Computed values

formula, space group, functional, result
Al4As3Sb, "R3m, rhombohedral", PET-OMAD-S+D3(BJ) (machine-learned potential), volume of the unit cell (hexagonal axes) 567.0 Å³; number of formula units Z 3
magnesium zinc sulfide MgZnS2, "I-42d, tetragonal", PET-OMat-S (machine-learned potential), volume of the unit cell 346.2 Å³; number of formula units Z 4
La-Y-Au-Zn compound LaYAuZn, "P4mm, tetragonal", r2SCAN, volume of the unit cell (Z = 1) 98.60 Å³
titanium manganese boride TiMnB, "Fmmm, orthorhombic", PET-OMat-S (machine-learned potential), volume of the unit cell (Z = 8) 247.8 Å³
strontium sulfate, "I4_1/amd, tetragonal", HSE06, volume of the unit cell 340.6 Å³; number of formula units Z 4
ZnAl2HfO6, R3, PBEsol, volume of the unit cell (hexagonal axes) 291.3 Å³; number of formula units Z 3
copper zirconium oxide CuZr2O5, "C2, monoclinic", r2SCAN, volume of the unit cell (128 atoms) 1463 Å³; volume per atom 11.43 Å³
carbon diselenide, "Pbcn, orthorhombic", PBEsol+D3, volume of the unit cell 315.9 Å³; number of formula units Z 4
ordered Hf0.5Ti0.5SnO4, "P3m1, trigonal", PBE, volume of the unit cell 342.9 Å³; number of atoms in the cell 12
Mg-Ir-Rh-Ga compound Mg3Ir2RhGa3, "P-62m, hexagonal", PET-OMAD-S (machine-learned potential), volume of the unit cell (Z = 1) 138.1 Å³; volume per atom 15.35 Å³
scandium bismuth phosphide Sc6Bi2P, "P-62m, hexagonal", r2SCAN, volume of the unit cell 202.1 Å³; number of atoms in the cell 9; volume per atom 22.45 Å³
Hf3Ti, P-6m2, r2SCAN, volume of the unit cell (4 atoms) 84.40 Å³
manganese metagermanate, "R3c, rhombohedral", MACE-MPA-0 (machine-learned potential), volume of the unit cell (hexagonal axes) 317.4 Å³; number of atoms in the cell 30
cubic double perovskite barium yttrium tantalate, -, HSEsol, volume of the unit cell (Z = 4) 588.0 Å³; volume per atom 14.70 Å³
PbGe2Se3, "Cmcm, orthorhombic", PET-OMat-S (machine-learned potential), volume of the unit cell (Z = 4) 611.1 Å³
Ba2H3NO6, "P-62m, hexagonal", PBEsol, volume of the unit cell (12 atoms) 154.5 Å³
SrCaSe2S2, "C2, monoclinic", HSE06+D3, volume of the unit cell 276.5 Å³; number of formula units Z 2
Mn2Nb3VO12, Pc, r2SCAN+U, volume of the unit cell 410.4 Å³; number of formula units Z 2
titanium cobalt ruthenium silicide TiCo2RuSi5, "P3m1, trigonal", r2SCAN, volume of the unit cell 125.1 Å³; number of formula units Z 1
Nb-Cu compound NbCu, "Pm-3m, cubic", PBEsol, volume of the unit cell (Z = 1) 29.45 Å³
Hf-Fe-Ru compound HfFeRu2, "Fm-3m, cubic", r2SCAN, volume of the unit cell (Z = 4) 240.6 Å³; volume per atom 15.04 Å³
open-framework Si (Si24), Cmcm, PBE, volume of the unit cell (24 atoms) 529.8 Å³
Y-Mn-In compound YMnIn, "Amm2, orthorhombic", r2SCAN, volume of the unit cell (30 atoms) 705.3 Å³; volume per atom 23.51 Å³
CaPt4Al6, P-6m2, r2SCAN, volume of the unit cell (11 atoms) 183.9 Å³
Ru-Al compound RuAl3, "P4_2/mnm, tetragonal", r2SCAN, volume of the unit cell (Z = 4) 275.9 Å³; volume per atom 17.24 Å³
Ag5In3Bi4, Pmm2, PET-OMat-S (machine-learned potential), volume of the unit cell (Z = 1) 308.7 Å³; volume per atom 25.72 Å³
Ag4SnGe3P4H12I12, "P1, triclinic", HSE06, volume of the unit cell 1063 Å³; number of formula units Z 1; volume per atom 29.54 Å³
Ta-Zn-Al compound TaZnAl, "P4/nmm, tetragonal", r2SCAN, volume of the unit cell 98.36 Å³; number of atoms in the cell 6
TaMo2B2, P4/mbm, r2SCAN+rVV10, volume of the unit cell (Z = 2) 117.2 Å³
Cd2AsF, "P-6m2, hexagonal", PBE, volume of the unit cell (4 atoms) 94.88 Å³
scandium tin selenide Sc5SnSe4, "I4/m, tetragonal", PBEsol, volume of the unit cell (Z = 2) 413.7 Å³
barium silver antimonide BaAgSb, "P6_3/mmc, hexagonal", PBEsol, volume of the unit cell (Z = 2) 182.0 Å³